## CdSnAs2 (101) with an AgGaTe2 (101) overlayer, fit 2
r2SCAN+rVV10 with dielectric-dependent hybrid r2SCAN band edges results
remark: this method missed its lab check
valence band offset ΔE_v (positive if lower in CdSnAs2): -0.34 eV
conduction band offset ΔE_c (positive if lower in CdSnAs2): 0.63 eV

## P42/mnm CoF2(100) on P4/nmm LiOH(001)
r2SCAN+rVV10 with HSE06 band edges results
valence band offset ΔE_v (positive if lower in LiOH): -1.78 eV
conduction band offset ΔE_c (positive if lower in LiOH): -3.00 eV

## TiNiSn (110) with an Y3Al5O12 (110) overlayer
r2SCAN+rVV10 with HSE06 band edges results
valence band offset ΔE_v (positive if lower in TiNiSn): -4.30 eV
conduction band offset ΔE_c (positive if lower in TiNiSn): 1.36 eV

## cubic CdS (110) with an InAs (110) overlayer
r2SCAN+rVV10 results
valence band offset ΔE_v (positive if lower in CdS): 1.17 eV

## MgGeP2 (110) with a CdSiAs2 (110) overlayer
HSE06 results
remark: not checked against measurements
valence band offset ΔE_v (positive if lower in MgGeP2): 0.60 eV
conduction band offset ΔE_c (positive if lower in MgGeP2): -0.02 eV

## R-3m CaCN2(01-12) on I4/mmm Bi2O2Se(101)
r2SCAN+rVV10 with HSE06 band edges results
valence band offset ΔE_v (positive if lower in Bi2O2Se): -0.56 eV

## Ag2O (110) with a cubic LaAlO3 (110) overlayer
r2SCAN+rVV10 with HSE06 band edges results
valence band offset ΔE_v (positive if lower in Ag2O): -1.44 eV
conduction band offset ΔE_c (positive if lower in Ag2O): 2.40 eV

## InGaN2 (100) [wurtzite (11-20)] with a BaTe3 (001) overlayer
r2SCAN+rVV10 with HSE06 band edges results
valence band offset ΔE_v (positive if lower in InGaN2): 0.18 eV
conduction band offset ΔE_c (positive if lower in InGaN2): -0.03 eV

## Pnma GeSe(100) on F-43m ScPdSb(110)
r2SCAN+rVV10 with HSE06 band edges results
valence band offset ΔE_v (positive if lower in ScPdSb): -1.04 eV
conduction band offset ΔE_c (positive if lower in ScPdSb): -0.108 eV

## CdTe (100) with a Ba2PCl (10-14) overlayer
r2SCAN+rVV10 with HSE06 band edges results
valence band offset ΔE_v (positive if lower in CdTe): -0.409 eV
conduction band offset ΔE_c (positive if lower in CdTe): 0.115 eV

## LaInO3 (100) with a KrF2 (112) overlayer
r2SCAN+rVV10 with HSE06 band edges results
valence band offset ΔE_v (positive if lower in LaInO3): -1.55 eV
conduction band offset ΔE_c (positive if lower in LaInO3): -1.26 eV

## rhombohedral MoS2 (0001) with a Bi2GeTe4 (0001) overlayer
r2SCAN+rVV10 with HSE06 band edges results
valence band offset ΔE_v (positive if lower in MoS2): 0.547 eV
conduction band offset ΔE_c (positive if lower in MoS2): -0.521 eV

## I-4 ZnGa2Se4(100) on Fm-3m HgF2(100)
r2SCAN+rVV10 with HSE06 band edges results
valence band offset ΔE_v (positive if lower in HgF2): 2.34 eV
conduction band offset ΔE_c (positive if lower in HgF2): 2.28 eV

## ScAl3N4 (010) [wurtzite (11-20)] with a ferroelectric orthorhombic ZrO2 (210) overlayer
r2SCAN+rVV10 with HSE06 band edges results
valence band offset ΔE_v (positive if lower in ScAl3N4): -1.40 eV
conduction band offset ΔE_c (positive if lower in ScAl3N4): -0.94 eV

## AlGaAs2 (100) [zincblende (110)] with a hexagonal CdS (11-20) overlayer
r2SCAN+rVV10 with HSE06 band edges results
valence band offset ΔE_v (positive if lower in AlGaAs2): -1.24 eV
conduction band offset ΔE_c (positive if lower in AlGaAs2): -0.80 eV

## Ba2ZnN2 (001) with a LaCuOSe (102) overlayer
r2SCAN+rVV10 with HSE06 band edges results
valence band offset ΔE_v (positive if lower in Ba2ZnN2): -0.47 eV
conduction band offset ΔE_c (positive if lower in Ba2ZnN2): 0.97 eV